Computed values

r2SCAN meta-GGA gives Sr2MgNbO6 (C2/m) an enthalpy of formation of -3.0 eV/atom.
r2SCAN meta-GGA predicts that monoclinic Zr2Ti3Co2 (C2/m, monoclinic) has an average Bader volume of Zr of 17.3 Å3, an average Bader volume of Ti of 13.5 Å3 and an average Bader volume of Co of 20.8 Å3.
r2SCAN + spin-orbit coupling gives conduction electrons in wurtzite BeSe a largest ratio of power factor to scattering time at 300 K with a thermopower of at least 100 μV/K in magnitude of 48 ×10¹⁰ W/(m K² s).
HSE03 predicts that rhombohedral TiWC2 (R3m, rhombohedral) has a softest optical mode frequency at q = 0 (negative if unstable) of 209.4 1/cm.